Computed values

Formula; Space group; Functional; Remark; Result
monoclinic Tl2Cu3O4; C2/m, #12; r²SCAN+rVV10; -; "unit-cell volume 274.5 Å³; number of atoms in the cell 18"
Na3Au; Fm-3m; GGA-PBE; -; "unit-cell volume 396.6 Å³; number of atoms in the cell 16"
cubic In2AlS4; Fd-3m, #227; r2SCAN meta-GGA; -; volume of the conventional unit cell (Z = 8) 1221 Å³
MnCu6Ge2; C2/m; r2SCAN meta-GGA; -; "cell volume (18 atoms) 235.4 Å³; volume per atom 13.08 Å³"
rhombohedral U2O5; R3m, #160; r2SCAN meta-GGA; -; "unit cell volume (hexagonal axes) 519.1 Å³; number of formula units Z 6"
rhombohedral Ni3Tl2Se2; R-3m, #166; rev-vdW-DF2; -; cell volume (hexagonal axes, 21 atoms) 385.2 Å³
Rb3CeDy3Se8; R-3m; r²SCAN+rVV10; -; "unit-cell volume (hexagonal axes) 1439 Å³; number of formula units Z 3"
orthorhombic SrNi2C2; Fddd, #70; GGA-PBE; -; "unit-cell volume 496.4 Å³; number of formula units Z 8"
trigonal BiSb2Te3; P-3m1, #164; HSE06 hybrid DFT; -; "volume of the unit cell (Z = 2) 407.6 Å³; volume per atom 33.97 Å³"
cubic Zr3InN; Pm-3m, #221; BEEF-vdW; -; unit cell volume (Z = 1) 92.80 Å³
tetragonal PbCl4; I-42m, #121; HSE06+D3; -; "unit-cell volume 349.0 Å³; number of formula units Z 2"
tetragonal Ga2SbP; I-42d, #122; r²SCAN+rVV10; -; "unit cell volume 381.6 Å³; number of formula units Z 4; volume per atom 23.85 Å³"
MgAgPdZn; Pmmm; GGA-PBEsol; -; "volume of the conventional unit cell 61.32 Å³; number of atoms in the cell 4"
Au; Im-3m; DFT-LDA; doubtful; "conventional cell volume 33.21 Å³; number of atoms in the cell 2"
orthorhombic LaEuAg2Cu2Ge4; C222, #21; SevenNet-0 (machine-learned potential); -; "unit cell volume 396.7 Å³; number of atoms in the cell 20"
tetragonal Rb2EuNb2O7; I4/mmm, #139; r2SCAN meta-GGA; -; unit cell volume (24 atoms) 360.5 Å³
monoclinic ordered ZnS0.75Se0.25; Pm, #6; r2SCAN meta-GGA; -; cell volume (8 atoms) 162.6 Å³
hexagonal CaIr5; P6/mmm, #191; BEEF-vdW; -; "unit cell volume (6 atoms) 107.2 Å³; volume per atom 17.86 Å³"
NaCl-type GaTe; -; GGA-PBEsol; -; conventional cell volume (8 atoms) 195.2 Å³
tetragonal Hg4SSeTe2; I-42m, #121; DFT-LDA; -; "conventional cell volume 480.3 Å³; number of formula units Z 2; volume per atom 30.02 Å³"
BaIrF6; R-3m; SevenNet-0 (machine-learned potential); -; cell volume V (hexagonal axes, 24 atoms) 373.8 Å³
tetragonal Mg5ZnO6; P-4m2, #115; HSE06 hybrid DFT; -; unit cell volume (12 atoms) 173.8 Å³
monoclinic La2Pd3Ga9; C2/c, #15; r2SCAN meta-GGA; -; "volume of the unit cell 1015 Å³; number of atoms in the cell 56"
tetragonal Ta3AuZn2; P4/mmm, #123; PET-OMat-S (machine-learned potential); -; "unit cell volume 99.51 Å³; number of atoms in the cell 6"
rhombohedral RbCrTe2; R-3m, #166; r²SCAN+rVV10; -; "volume of the unit cell (hexagonal axes) 366.2 Å³; number of formula units Z 3; volume per atom 30.52 Å³"
zircon-type YbVO4; -; vdW-DF2; -; "conventional cell volume 334.1 Å³; number of formula units Z 4"
tetragonal MgHgCd2S4; I-42m, #121; r2SCAN meta-GGA; -; "unit-cell volume 397.0 Å³; number of formula units Z 2; volume per atom 24.81 Å³"
orthorhombic Ca2AuZn; Amm2, #38; r2SCAN meta-GGA; -; "unit cell volume 205.2 Å³; number of formula units Z 2"
monoclinic HfZrC; C2/m, #12; r2SCAN meta-GGA; -; unit-cell volume (12 atoms) 203.5 Å³
SnGe2S3; Cm; r2SCAN meta-GGA; -; "unit cell volume (Z = 2) 275.9 Å³; volume per atom 22.99 Å³"
rhombohedral Cs3AlGa2Bi3H3; R3, #146; SevenNet-l3i5 (machine-learned potential); -; "volume of the conventional unit cell (hexagonal axes) 1163 Å³; number of formula units Z 3; volume per atom 32.32 Å³"
monoclinic Zn2P2S6; C2/m, #12; HSE06+D3; -; "volume of the unit cell 378.8 Å³; number of atoms in the cell 20; volume per atom 18.94 Å³"